{"formula": "Ba3Ti2VO8", "sg": "P-3m1", "xc": "r2SCAN with spin–orbit coupling", "V orbital moment for magnetization along the a axis [μ_B]": -0.026}
{"formula": "NiFeYP2", "sg": "I-4m2", "xc": "r2SCAN with spin–orbit coupling", "nickel orbital moment m_orb for S ∥ c [μ_B]": 0.011, "Ni orbital moment for magnetization along the a axis [μ_B]": 0.003}
{"formula": "GaMnRu2", "sg": "P4/mmm", "xc": "r2SCAN with spin–orbit coupling", "Ru orbital moment for magnetization along the a axis [μ_B]": 0.029}
{"formula": "FeNiGa2", "sg": "P4/mmm", "xc": "r2SCAN with spin–orbit coupling", "nickel orbital moment m_orb for S ∥ c [μ_B]": 0.014, "Ni orbital moment for magnetization along the a axis [μ_B]": 0.010}
{"formula": "FeCoS4", "sg": "P2_1/c", "xc": "r2SCAN with spin–orbit coupling", "orbital magnetic moment of iron with spins along the b axis [μ_B]": 0.006}
{"formula": "InMnNb6", "sg": "Pm-3", "xc": "r2SCAN with spin–orbit coupling", "Nb orbital moment for magnetization along the a axis [μ_B]": -0.012, "Mn orbital moment for magnetization along the a axis [μ_B]": -0.004}
{"formula": "Co2HfY2", "sg": "Immm", "xc": "r2SCAN with spin–orbit coupling", "orbital magnetic moment of yttrium with spins along the b axis [μ_B]": -0.001, "orbital magnetic moment of cobalt with spins along the b axis [μ_B]": 0.037}
{"formula": "Au2PdMn", "sg": "P4/mmm", "xc": "r2SCAN with spin–orbit coupling", "Pd orbital moment for magnetization along the a axis [μ_B]": 0.008}
{"formula": "Ni2Co3Y", "sg": "P6/mmm", "xc": "r2SCAN with spin–orbit coupling", "cobalt orbital moment m_orb for S ∥ c [μ_B]": 0.104, "nickel orbital moment m_orb for S ∥ c [μ_B]": 0.047, "Co orbital moment for magnetization along the a axis [μ_B]": 0.084, "Ni orbital moment for magnetization along the a axis [μ_B]": 0.056}
{"formula": "FeAt2", "sg": "Ibam", "xc": "r2SCAN with spin–orbit coupling", "iron orbital moment m_orb for S ∥ c [μ_B]": 0.191, "astatine orbital moment m_orb for S ∥ c [μ_B]": 0.009, "μ_orb of Fe (spins ∥ [1 0.81 0]) [μ_B]": 0.115, "μ_orb of At (spins ∥ [1 0.81 0]) [μ_B]": 0.010}
{"formula": "AgCoZr4", "sg": "P4/mmm", "xc": "r2SCAN with spin–orbit coupling", "cobalt orbital moment m_orb for S ∥ c [μ_B]": 0.050, "Co orbital moment for magnetization along the a axis [μ_B]": 0.056}
{"formula": "AlVSc", "sg": "Imma", "xc": "r2SCAN with spin–orbit coupling", "vanadium orbital moment m_orb for S ∥ c [μ_B]": -0.022, "orbital magnetic moment of vanadium with spins along the b axis [μ_B]": -0.020}
{"formula": "Ga2Co2La3", "sg": "Immm", "xc": "r2SCAN with spin–orbit coupling", "μ_orb of Co (spins ∥ [1 0 0.10]) [μ_B]": 0.073}
{"formula": "ZnPd9Ni2", "sg": "P4/mmm", "xc": "r2SCAN with spin–orbit coupling", "nickel orbital moment m_orb for S ∥ c [μ_B]": 0.083, "Ni orbital moment for magnetization along the a axis [μ_B]": 0.093}
{"formula": "CuPt6Fe5", "sg": "Cmmm", "xc": "r2SCAN with spin–orbit coupling", "copper orbital moment m_orb for S ∥ c [μ_B]": 0.001}
{"formula": "V2Rh3In", "sg": "P4/mmm", "xc": "r2SCAN with spin–orbit coupling", "vanadium orbital moment m_orb for S ∥ c [μ_B]": 0.006}
{"formula": "VK2Br4Cl2", "sg": "C2/m", "xc": "r2SCAN with spin–orbit coupling", "μ_orb of V (spins ∥ [−0.06 1 −0.60]) [μ_B]": -0.046, "μ_orb of V (spins ∥ [0.14 0.49 1]) [μ_B]": -0.046}
{"formula": "TcTl2Br2Cl4", "sg": "I4/mmm", "xc": "r2SCAN with spin–orbit coupling", "chlorine orbital moment m_orb for S ∥ c [μ_B]": 0.004, "Cl orbital moment for magnetization along the a axis [μ_B]": 0.002}
{"formula": "PdNiCo2N", "sg": "P4/mmm", "xc": "r2SCAN with spin–orbit coupling", "N orbital moment for magnetization along the a axis [μ_B]": 0.002}
{"formula": "IrRu4Co", "sg": "Amm2", "xc": "r2SCAN with spin–orbit coupling", "cobalt orbital moment m_orb for S ∥ c [μ_B]": 0.069, "Co orbital moment for magnetization along the a axis [μ_B]": 0.072}
{"formula": "NiCo2W", "sg": "I4/mmm", "xc": "r2SCAN with spin–orbit coupling", "cobalt orbital moment m_orb for S ∥ c [μ_B]": 0.081, "Co orbital moment for magnetization along the a axis [μ_B]": 0.075}
{"formula": "gamma-brass Zn11Fe2", "xc": "r2SCAN with spin–orbit coupling", "Fe orbital moment for magnetization along the a axis [μ_B]": 0.058}
{"formula": "MnTl2F6", "sg": "Fm-3m", "xc": "r2SCAN with spin–orbit coupling", "manganese orbital moment m_orb for S ∥ c [μ_B]": -0.017, "Mn orbital moment for magnetization along the a axis [μ_B]": -0.017}
{"formula": "TiMnPd4", "sg": "C2/m", "xc": "r2SCAN with spin–orbit coupling", "orbital magnetic moment of titanium with spins along the b axis [μ_B]": 0.002}
{"formula": "MnIr3", "sg": "I4/mmm", "xc": "r2SCAN with spin–orbit coupling", "manganese orbital moment m_orb for S ∥ c [μ_B]": 0.066}
{"formula": "Al2Mo3V3", "sg": "R32", "xc": "r2SCAN with spin–orbit coupling", "vanadium orbital moment m_orb for S ∥ c [μ_B]": -0.010, "molybdenum orbital moment m_orb for S ∥ c [μ_B]": -0.001, "V orbital moment for magnetization along the a axis [μ_B]": -0.008, "Mo orbital moment for magnetization along the a axis [μ_B]": -0.003}
{"formula": "Ni2Pd5Au5", "sg": "C2/m", "xc": "r2SCAN with spin–orbit coupling", "orbital magnetic moment of nickel with spins along the b axis [μ_B]": 0.075}
{"formula": "RuCrLaP2", "sg": "I-4m2", "xc": "r2SCAN with spin–orbit coupling", "Ru orbital moment for magnetization along the a axis [μ_B]": -0.002}
{"formula": "BaRhSbO6", "sg": "P312", "xc": "r2SCAN with spin–orbit coupling", "Rh orbital magnetic moment (spin quantization axis along [1 −1 0]) [μ_B]": 0.061, "O orbital magnetic moment (spin quantization axis along [1 −1 0]) [μ_B]": 0.005}
{"formula": "Pt2PdCr", "sg": "P4/mmm", "xc": "r2SCAN with spin–orbit coupling", "Cr orbital moment for magnetization along the a axis [μ_B]": 0.096}
{"formula": "Co2Zr2Hf", "sg": "P4/mbm", "xc": "r2SCAN with spin–orbit coupling", "cobalt orbital moment m_orb for S ∥ c [μ_B]": 0.060, "Co orbital moment for magnetization along the a axis [μ_B]": 0.065}
{"formula": "CrTlBr4", "sg": "C2/c", "xc": "r2SCAN with spin–orbit coupling", "orbital magnetic moment of chromium with spins along the b axis [μ_B]": 0.009}